Computed values

DFT (r2SCAN) run on tetragonal ScZrTi₂As₂ [I4mm, tetragonal] finished: electronic density of states at the Fermi level N(EF) = 0.38 per eV per atom